DFT results

[r2SCAN with spin–orbit coupling] Na₃BS₃ [C2/c, no. 15], n-type carriers: thermoelectric power (TEP) at 300 K with doping of 1e+18 per cubic centimetre = -642 μV K⁻¹, thermoelectric power (TEP) at 300 K with doping of 1e+19 per cubic centimetre = -444 μV K⁻¹, thermoelectric power (TEP) at 300 K with doping of 1e+20 per cubic centimetre = -255 μV K⁻¹, thermoelectric power (TEP) at 300 K with doping of 1e+21 per cubic centimetre = -105 μV K⁻¹
[r2SCAN+U] SrMnGeO₅ [P4₃, no. 78]: calculated Eg = 2.80 eV
[r2SCAN+U] V₂O₃ [P1̄, no. 2]: effective mass of holes in a direction inclined at 16° to [011̄] = 3.2 m_0, effective mass of holes in a direction inclined at 5° to [11̄1̄] = 4.1 m_0, mh at 27° to the (100) plane normal = 6.0 m_0
[DFT-r2SCAN] Sr3Ni2Cu2As4 [P-3m1]: interband part of Im ε(ω) at a photon energy of 0.5 eV = 25, interband part of Im ε(ω) at a photon energy of 0.75 eV = 8.7, interband part of Im ε(ω) at a photon energy of 1 eV = 9.5, interband part of Im ε(ω) at a photon energy of 1.25 eV = 9.9, interband part of Im ε(ω) at a photon energy of 1.5 eV = 13, interband part of Im ε(ω) at a photon energy of 2 eV = 6.0
[DFT-r2SCAN] AlPO4 [P63mc]: shortest P–O distance = 1.52 Å, shortest Al–O distance = 1.72 Å
[DFT-r2SCAN] CoNiAl2 [P4/mmm]: ΔEf = -0.63 eV atom⁻¹
[DFT-PBEsol] Nb₅Ga [P2/m, no. 10]: calculated Eg = 0.00 eV
[DFT-r2SCAN] Zr₄Pt₂N [Fd3̄m, no. 227], Pt_Zr–Zr_Pt double antisite, charge: 0: E_f (close antisite pair) = 2.18 eV
[r2SCAN+U shifted to the HSE06 gap] MnGaBr₂F [P4/mmm, no. 123]: RI at 589 nm (polarization ⊥ c) = 2.27, n (E ∥ c, λ = 589 nm) = 2.18
[r2SCAN with spin–orbit coupling] CaZn2P2 [P-3m1], holes (remark: The undoped crystal's own electrons and holes change the coefficient by 10 μV/K or more up to 10¹⁸ per cm³ at 900 K, and the second set's often at heavier doping and lower temperature too. Those values hang on the gap, and on giving electrons and holes the same relaxation time. r2SCAN usually makes a gap too narrow. HSE06 gives these bands a gap of 1.51 eV): thermoelectric power (TEP) at 300 K with doping of 1e+18 per cubic centimetre = 445 μV K⁻¹, thermoelectric power (TEP) at 300 K with doping of 1e+19 per cubic centimetre = 256 μV K⁻¹, thermoelectric power (TEP) at 300 K with doping of 1e+20 per cubic centimetre = 108 μV K⁻¹, thermoelectric power (TEP) at 300 K with doping of 1e+21 per cubic centimetre = 32 μV K⁻¹
[DFT-r2SCAN] Ag₂ZnSi₂ [C2/m, no. 12]: N(E) within ~0.2 eV of EF = 0.300 states/eV per atom
[r2SCAN+U shifted to the HSE06 gap] Tl₂NiCl₃F [Immm, no. 71]: na(589 nm) = 2.06, real part of the refractive index for E ∥ b at 589 nm = 2.12, n (E ∥ c, λ = 589 nm) = 2.09
[r2SCAN with spin–orbit coupling] FeAs₄ [C2/m, no. 12], n-type carriers (remark: The undoped crystal's own electrons and holes change the coefficient by 10 μV/K or more up to 10¹⁸ per cm³ at 300 K, up to 10¹⁹ at 600 K and up to 10²⁰ at 900 K, and the second set's often at heavier doping and lower temperature too. Those values, of which some even have their sign reversed, hang on the gap, and on giving electrons and holes the same relaxation time. r2SCAN usually makes a gap too narrow. HSE06 gives these bands a gap of 0.66 eV): thermoelectric power (TEP) at 900 K with doping of 1e+18 per cubic centimetre = 32 μV K⁻¹, thermoelectric power (TEP) at 900 K with doping of 1e+19 per cubic centimetre = -21 μV K⁻¹, thermoelectric power (TEP) at 900 K with doping of 1e+20 per cubic centimetre = -264 μV K⁻¹, thermoelectric power (TEP) at 900 K with doping of 1e+21 per cubic centimetre = -182 μV K⁻¹
[DD-PBE0] Cs2GeF2Cl4 [I4/mmm], Al substituting for Ge, 1 in 4: maximum site-projected spin moment = 0.186 μB
[DFT-r2SCAN] ZnO [R3m, no. 160], at 300 K: wavenumber below which modes carry 50% of the heat in a polycrystal with 100 nm grains = 105 cm⁻¹, wavenumber below which modes carry 90% of the heat in a polycrystal with 100 nm grains = 199 cm⁻¹
[DFT-HSE06] AgCuF₆ [R3̄, no. 148], +2.4% biaxial strain in the (11-20) plane, other dimensions held: lowest optical-branch frequency at the BZ center (negative for an imaginary mode) = 99.72 cm⁻¹